Computed values

1. F-43m GaP(100) on R-3 BaSnF6(10-10): r²SCAN+rVV10 interfacial work of separation 0.36 J m⁻², shortest distance across the interface 2.23 Å, interfacial dipole shift 0.51 eV
2. Rb3KBa2Cu2 in P-3m1: r²SCAN ΔEf 0.0 eV/atom